Calculated properties

At the DFT-r2SCAN level, Ni₃Ga₂Al₂ (R-3m, no. 166) shows a states at the Fermi level of 0.39 per eV per atom.

At the r2SCAN+rVV10 level, Zn₃Te₂Se (Cc, no. 9) shows an electron effective mass of 0.12 electron masses.

At the DFT-r2SCAN level, La₂RhGa₂ (C2/m, no. 12) shows a unscreened plasma energy of free electrons of 2.38 eV, a least unscreened plasma energy over polarisations of 2.02 eV, a lowest plasmon of 12.51 eV, a plasmonic quality −ε1/ε2 at 633 nm of 0.03, a sunlight absorbed by an opaque piece of 43 % and a daylight through a 10 nm film of 23 %.

At the DFT-r2SCAN level, V₃Cr₂Ni (P4/mmm, no. 123) shows an absorption of a small sphere in water (400 to 700 nm) of 7.9 μm²/μm³ and an absorption of a small sphere in water (700 to 1350 nm) of 4.6 μm²/μm³.

According to r2SCAN and r2SCAN+rVV10, Ag₄HfTe₄ (I-42m, no. 121) (remark: signs depend on the cell's orientation) has an ions' part of the Pockels coefficient (r41) of 1.62 pm/V and an ions' part of the Pockels coefficient (r63) of 1.17 pm/V.

At the PET-MAD-S 1.6 (machine-learned potential) level, NiPd₂CuSn₄ (C2/m, no. 12) (uniaxial strain ε = -1.2% along [001]) shows a volume of 19 Å³ per atom.

At the DFT-r2SCAN level, InGa₆As₅Sb₂ (Imm2, no. 44) (external pressure of 1.5 GPa) shows a lattice constant a of 4.112 Å, a lattice constant b of 4.120 Å, a lattice constant c of 40.74 Å, a density of 5.540 g/cm³, a mean distance to the nearest neighbour of 2.501 Å and a shortest distance from Ga to its first shell of neighbours of 2.461 Å.

According to DFT-r2SCAN, the (021) ZrTi₂N surface (Cmmm, no. 65) has a work function of 3.4 eV.

At the r2SCAN+rVV10 level, Rb₂OsBr₄F₂ (C2/m, no. 12) shows an energy above hull of 8 meV/atom, a cohesive energy of 3.56 eV/atom, a density of 4.78 g/cm³ and a formation energy with spin-orbit coupling of -1.572 eV/atom.

At the r2SCAN+U level, Cu2MnPaO6 (P1) shows a sizes of spin moments (with spin-orbit coupling, Cu) of 0.66 μB and a sizes of spin moments (with spin-orbit coupling, Mn) of 3.32 μB.

According to DFT-r2SCAN, SrNb2V2O11 (Cm) has a mean electronic permittivity of 4.54.

According to r2SCAN+rVV10, NaLiGaI₃ (P2₁/m, no. 11) has a nearest neighbours (Li–I) of 2.73 Å, a nearest neighbours (Ga–I) of 3.12 Å and a nearest neighbours (Na–I) of 3.17 Å.

According to HSE06 + spin-orbit coupling, the GaP/GaPSb (Sb content 6.25%) heterojunction on GaP(001) has an electron barrier from the first layer into the second of -0.0517 eV, a hole barrier from the first layer into the second of -0.275 eV, a computed first layer's gap of 2.22 eV and a computed second layer's gap of 1.89 eV.

At the r2SCAN+U level, LiMnCrF₆ (P-31c, no. 163) shows a mean spins with what they induce (Mn) of 5 μB and a mean spins with what they induce (Cr) of 3 μB.

At the HSE06 + spin-orbit coupling level, free carriers (electrons) in Ba₃Te₂O₉ (P6₃/mmc, no. 194) shows a Seebeck coefficient at 600 K (doping 1e+18 per cm³) of -480 μV/K, a Seebeck coefficient at 600 K (doping 1e+19 per cm³) of -285 μV/K and a Seebeck coefficient at 600 K (doping 1e+20 per cm³) of -116 μV/K.

At the r2SCAN + spin-orbit coupling level, Li₃CuNb₄O₁₂ (P1, no. 1) shows a r2SCAN gap with the coupling of 1.36 eV.

At the r2SCAN+rVV10 level, Sr3Po2Br2 (R-3m) shows a shear modulus of 15 GPa and a Young's modulus of 38 GPa.

According to DFT-r2SCAN, LiRu₂O₄ (Pnma, no. 62) has a hydrostatic bulk modulus of 131 GPa.

At the DFT-r2SCAN level, RbAg₂ZnF₅ (Immm, no. 71) shows an electron mass (along c) of 0.44 m_e, an electron mass (along b) of 0.51 m_e and an electron mass (along a) of 0.52 m_e.

According to r2SCAN+D3(BJ), AsO₂ (Im-3m, no. 229) has a reflectance at 589 nm of 54.66 %, a refractive index at 589 nm of 1.362, an extinction coefficient at 589 nm of 2.537, a refractive index at 193 nm of 2.190 and an extinction coefficient at 193 nm of 0.714.

At the DFT-r2SCAN level, RuPS (P2₁/c, no. 14) shows a distance to the next valence band of 0.49 eV.

At the DFT-r2SCAN level, a neutral Si vacancy in Ti5Si4 (P41212) (site 8b at 0.14 0.79 0.92, Si-rich) shows a formation energy of 3.2 eV.

According to DFT-r2SCAN, Eu₂VSbO₇ (Ima2, no. 46) has a magnetisation of 1.17 T and a spin polarisation at Fermi level of 100 %.

According to DFT-r2SCAN, a zirconium dopant on a hafnium site (Zr(Hf)) in glassy Hf₂Si₂N₂O₅ (site-to-site average) (remark: the same calculation in HSE06 failed its lab check in oxides; a learned potential made the glass) has a transition level above valence band (+1/0) of 0.12 eV and a transition level above valence band (0/-1) of 3.15 eV.

According to DFT-r2SCAN, PtAu₅Zn₆ (Immm, no. 71) has a states at the Fermi level of 0.24 per eV per atom.

According to HSE06 + spin-orbit coupling, free carriers (electrons) in In₂GeS (I-42d, no. 122) has a highest power factor over relaxation time (300 K) of 0.90 ×10¹⁰ W/(m K² s), a highest power factor over relaxation time (600 K) of 2.5 ×10¹⁰ W/(m K² s) and a highest power factor over relaxation time (900 K) of 4.6 ×10¹⁰ W/(m K² s).

According to r2SCAN+D3(BJ)-ATM, the (100) ZnInNO surface (Pca2₁, no. 29) (slab thickness = 5.9 Å) has a computed smallest direct gap of 0.912 eV.

At the r2SCAN+rVV10 level, glassy Hf₁₉.₄La₁₃.₂Al₆.₂O₄₈.₄N₁₂.₉ (remark: a learned potential made the glass) shows a density of 7.537 g/cm³, a Young's modulus of 118.354 GPa, a mean coordination of the cations of 5.897, a mean bond length of 2.240 Å and a formation energy of -3.207 eV/atom.

At the DFT-PBEsol level, wurtzite MgSe (P6₃mc, no. 186) (+2% biaxial strain parallel to (0001)) shows an energy relative to the unstrained cell of 4.511 meV/atom and a mean in-plane stress, positive in tension of 1.349 GPa.

According to DFT-r2SCAN, Zr6ZnC4 (Cmcm) has a computed band gap of 0.0 eV.

According to PBEsol + spin-orbit coupling, LuV₆Sn₆ (P6/mmm, no. 191) has a highest phonon energy of 39 meV.

At the PBEsol+DMFT level, ordered Fe₃Si₀.₅Ge₀.₅ (P-4m2, no. 115) (2/2 SL) shows a largest lasting moment of a d shell in the paramagnet of 1.357 μB, a largest instantaneous moment of a d shell of 2.131 μB and a mass enhancement of the quasiparticles of 3.075.